Rh3Zn2Sn (P-3m1); r2SCAN; unscreened Drude plasma frequency ħω_p 4.66 eV; lowest bare plasma energy over all polarisations 4.09 eV; energy of the lowest-lying plasmon 18.07 eV; solar-weighted absorptance of an optically thick sample 45 %; luminous transmittance of a 10 nm thick film 24 %; spectral width of the indefinite-permittivity range 0.00 eV